| Crystal | Space group | System | Theory | Remark | Result |
|---|---|---|---|---|---|
| Ru(11-20) contact to monolayer TiS3 | - | - | r2SCAN+rVV10 | the sheet didn't stay whole | unrelaxed work of separation 5.089 J/m²; spacing 1.684 Å; work function of the contact 4.464 eV; change of vacuum level on adding the sheet 0.413 eV |
| Bi2CaBa2 | Cmc2_1 | O_Bi center, site 4a at 0 0.18 0.74, in the growth that favours it most | r2SCAN+rVV10 with HSE06 band edges | - | formation energy with Fermi level at valence band top (charge +1) 1.23 eV; formation energy with Fermi level at valence band top (charge 0) 2.21 eV; formation energy with Fermi level at valence band top (charge -1) 3.84 eV |